Calculated properties

TlCrVO<sub>5</sub> (#31) by PBE+U -> conventional cell volume 295.2 Å³, number of formula units Z 2, volume per atom 18.45 Å³
TiNbO4 (Cmmm) by r²SCAN -> conventional cell volume 133.3 Å³, number of atoms in the cell 12, volume per atom 11.11 Å³
CrF<sub>3</sub> (#12) by r²SCAN+U+rVV10 -> conventional cell volume (16 atoms) 197.4 Å³, volume per atom 12.34 Å³
Sr<sub>3</sub>Cr<sub>2</sub>InO<sub>8</sub> (#25) by PBE+U -> conventional cell volume 186.8 Å³, number of formula units Z 1
MgPb<sub>2</sub>Se<sub>3</sub> (#164) by PBEsol -> conventional cell volume (Z = 1) 154.3 Å³, volume per atom 25.72 Å³
D019 Mg<sub>3</sub>Cd by r²SCAN -> conventional cell volume 170.2 Å³, number of formula units Z 2
NaSrZnBi (#216) by vdW-DF2 -> conventional cell volume 521.3 Å³, number of atoms in the cell 16, volume per atom 32.58 Å³
AgBiF<sub>4</sub> (#123) by r²SCAN0 -> conventional cell volume (6 atoms) 90.24 Å³, volume per atom 15.04 Å³